DFT-LDA run on PbCd4SeTe4 in I4/mmm (remark: doubtful: it includes the strain energy of another functional's geometry) finished: E_f = -0.28 eV per atom
DFT (r2SCAN) run on URhSn in P-62m finished: E_f = -0.65 eV per atom
DFT (PBEsol) run on Co3GeSi in Cmcm finished: E_f = -0.27 eV per atom
DFT (r2SCAN) run on La3Pt8In in R3m finished: E_f = -1.04 eV per atom
r²SCAN+D4 run on BeSO4 (beryllium sulphate) in I-4 finished: E_f = -2.02 eV per atom; vs experimental value: formation enthalpy = -284 kcal/mol (298 K)
r²SCAN+U run on NpNa2KO4 in Fmmm finished: E_f = -2.49 eV per atom
DFT (r2SCAN) run on Cd3SrGeS6 in Cc finished: E_f = -1.00 eV per atom
DFT (r2SCAN) run on Zn2CeLaAs2O2 in P4mm finished: E_f = -2.05 eV per atom
DFT (r2SCAN) run on GaCuAgIr in F-43m finished: E_f = -0.06 eV per atom
hybrid DFT (HSE06) run on GaAlCl4 (gallium(I) tetrachloroaluminate) in P2_1/c finished: E_f = -1.41 eV per atom
r²SCAN+U run on monoclinic tungsten dioxide finished: E_f = -1.98 eV per atom; vs experimental value: formation enthalpy = -590.1 kJ/mol, or -2.039 eV/atom
DFT (r2SCAN) run on CdAg2SiSTe3 in Cm, ordered Cm structure with 50% unlike-atom pairs finished: E_f = -0.29 eV per atom
DFT (r2SCAN) run on Ga4Au2Na in Pnma finished: E_f = -0.28 eV per atom
DFT (r2SCAN) run on In (indium) in I4_1/acd finished: E_f = 0.03 eV per atom
DFT (r2SCAN) run on Zr6Au16Al7 in Fm-3m finished: E_f = -0.59 eV per atom
hybrid DFT (HSE06) run on CdCu in Pnma finished: E_f = 0.01 eV per atom